Formula	Space group	Method	Result
SnHSe₂	Pm, no. 6	r²SCAN+rVV10	mean Bader charge (Sn) 1.09 e; mean Bader charge (H) -0.02 e; mean Bader charge (Se) -0.53 e
matlockite-type barium fluoride chloride	P4/nmm, no. 129	r2SCAN meta-GGA	highest polar longitudinal frequency 337 cm-1
Pd₂AuGa	P4/mmm, no. 123	r2SCAN meta-GGA	states at the Fermi level per eV per atom of its element (Pd 4d) 0.23; states at the Fermi level per eV per atom of its element (Au 5d) 0.089; states at the Fermi level per eV per atom of its element (Ga 4s) 0.047; states at the Fermi level per eV per atom of its element (Ga 4p) 0.34
CsPbBrCl₂	P4/mbm, no. 127	r²SCAN shifted to the HSE06 gap+SOC	refractive index at long wavelengths 2.03; electronic permittivity 4.13; refractive index at 589 nm 2.20; birefringence at long wavelengths 0.209; birefringence at 589 nm 0.353; onset of direct absorption at 1 per μm 1.79 eV